| formula | space group | method | result |
|---|---|---|---|
| C12H16MoO7P | P-1, #2 | r²SCAN+rVV10 | volume of the conventional unit cell 696.3 Å³; number of formula units Z 2 |
| V5Si | Cmmm, #65 | PBEsol | conventional cell volume 153.1 Å³; number of atoms in the cell 12 |